DFT results

1. NaSnH (P21/m): DFT-r2SCAN volume of the conventional unit cell 129.9 Å³, number of atoms in the cell 6